Calculated properties

TmPO4 in I41/amd by PBE -> cell volume V 284.2 Å³, number of atoms in the cell 24, volume per atom 11.84 Å³
ordered Hf0.25Zr0.75Si2 in Amm2 by PBE -> cell volume V (24 atoms) 400.7 Å³
monoclinic barium orthotitanate by HSE06 -> cell volume V 498.7 Å³, number of formula units Z 4
LaScO2S in P4mm by PBEsol -> cell volume V (Z = 1) 89.39 Å³
MgHgZn2TeSe3 in P1 by PET-OMAD-S+D3(BJ) (machine-learned potential) -> cell volume V 202.2 Å³, number of atoms in the cell 8
PdPtZn in I4mm by HSE06 -> cell volume V 86.58 Å³, number of formula units Z 2
body-centered cubic aluminum by PBE -> cell volume V (2 atoms) 33.82 Å³, volume per atom 16.91 Å³
Ir5Ag in P4/mmm by PET-OMAD-S (machine-learned potential) -> cell volume V (Z = 1) 86.85 Å³